Computed values

| Crystal | Space group | Case | Functional | Remark | Result |
|---|---|---|---|---|---|
| tribarium silicate (Ba3SiO5) | I4/mcm | substitutional As on the Si site (AsSi) | r²SCAN with HSE06 band edges | further charges may be stable | emission width at 300 K (hole capture at charge -1) 0.71 eV |
| barium tetragermanate (BaGe4O9) | P321 | substitutional Al on the Ge site (AlGe), on the 1a site, fractional coordinates 0, 0, 0 | r²SCAN with HSE06 band edges | - | emission width at 300 K (electron capture at charge 0) 0.72 eV |
| ZnAl10O16 | R3m | substitutional Mg on the Al site (MgAl), on the 3a site, fractional coordinates 0, 0, 0.62 | r²SCAN with HSE06 band edges | further charges may be stable | emission width at 300 K (electron capture at charge 0) 0.79 eV |
| pseudowollastonite-type strontium metasilicate | - | substitutional Cl on the O site (ClO), 8f site at (0.22, 0.41, 0.38) | r²SCAN with HSE06 band edges | - | emission width at 300 K (hole capture at charge -1) 0.82 eV |
| orthorhombic cadmium diphosphide | - | substitutional Ge on the P site (GeP), on the 4a site, fractional coordinates 0.12, 0.44, 0.35 | r²SCAN with HSE06 band edges | - | emission width at 300 K (electron capture at charge 0) 0.23 eV |
| Si2Se3S | Cm | missing Se atom (VSe), on the 2a site, fractional coordinates 0.12, 0, 0.35 | r²SCAN+rVV10 with HSE06 band edges | - | emission width at 300 K (hole capture at charge -1) 0.39 eV |
| dicalcium germanide (Ca2Ge) | Pnma | substitutional vanadium on the Ca site, 4c (0.15, 0.25, 0.58) | r²SCAN with HSE06 band edges | - | emission width at 300 K (electron capture at charge +1) 0.25 eV |
| BaSr2As2 | P-3m1 | Co on Sr's site | r²SCAN+rVV10 with HSE06 band edges | - | emission width at 300 K (hole capture at charge -1) 0.30 eV |
| 4H-aluminum nitride | P63mc | substitutional Mg on the Al site (MgAl), on the 2a site, fractional coordinates 0, 0, 0 | r²SCAN with HSE06 band edges | further charges may be stable | emission width at 300 K (electron capture at charge 0) 0.55 eV |
| scandium iodide (ScI3) | R-3 | substitutional Hf on the Sc site (HfSc) | r²SCAN+rVV10 with HSE06 band edges | further charges may be stable | emission width at 300 K (hole capture at charge 0) 0.38 eV |
| Be2TeS | I-42d | substitutional vanadium on the Be site | r²SCAN with HSE06 band edges | further charges may be stable | emission width at 300 K (electron capture at charge +1) 0.31 eV |
| cubic perovskite cesium calcium fluoride | - | substitutional S on the F site (SF) | r²SCAN with HSE06 band edges | further charges may be stable | emission width at 300 K (hole capture at charge -1) 0.58 eV |
| type-II clathrate germanium | - | Ge vacancy (VGe), on the 8a site, fractional coordinates 0.12, 0.12, 0.12 | r²SCAN with HSE06 band edges | In silicon so small a cell misses the pairing of the vacancy's bonds, so +1 comes out stable, which it isn't, and in r2SCAN the levels were 0.4 eV off | emission width at 300 K (electron capture at charge +1) 0.29 eV |
| double perovskite Ba2DySbO6 | - | substitutional W on the Sb site (WSb) | r²SCAN with HSE06 band edges | further charges may be stable | emission width at 300 K (hole capture at charge 0) 0.70 eV |
| La3CuSnSe7 | P63 | Zr on La's site | r²SCAN+rVV10 with HSE06 band edges | - | emission width at 300 K (hole capture at charge 0) 0.28 eV |
| BaSc2Si3O10 | P21/m | substitutional K on the Ba site (KBa) | r²SCAN with HSE06 band edges | further charges may be stable | emission width at 300 K (electron capture at charge 0) 0.79 eV |
| K3B6O10Br | R3m | substitutional Ba on the K site (BaK) | r²SCAN with HSE06 band edges | - | emission width at 300 K (hole capture at charge 0) 1.13 eV |
| BaGeTeO6 | P312 | substitutional F on the O site (FO) | r²SCAN with HSE06 band edges | further charges may be stable | emission width at 300 K (hole capture at charge -1) 0.73 eV |
| MgCd2S3 | Imm2 | native S interstitial (S_{i}) | r²SCAN with HSE06 band edges | - | emission width at 300 K (electron capture at charge +1) 0.43 eV |
| zircon-type bismuth vanadate | - | substitutional F on the O site (F_{O}) | r²SCAN with HSE06 band edges | further charges may be stable | emission width at 300 K (hole capture at charge 0) 0.72 eV |
| MgZn7Se8 | F-43m | Se-on-Zn antisite (SeZn), 4b position, fractional coordinates 0.5, 0.5, 0.5 | r²SCAN with HSE06 band edges | - | emission width at 300 K (electron capture at charge +1) 0.35 eV |
| Ga2O3 | Pbcn | Al on Ga's site | r²SCAN with HSE06 band edges | - | emission width at 300 K (electron capture at charge +1) 0.77 eV |
| Sc3InS6 | R3 | substitutional Sn on the In site (SnIn) | r²SCAN with HSE06 band edges | - | emission width at 300 K (hole capture at charge 0) 0.34 eV |
| Ba3MgSb2O9 | P63/mmc | missing Ba atom (VBa), crystallographic site 4f, x/a = 1/3, y/b = 2/3, z/c = 0.09 | r²SCAN with HSE06 band edges | - | emission width at 300 K (electron capture at charge -1) 0.67 eV |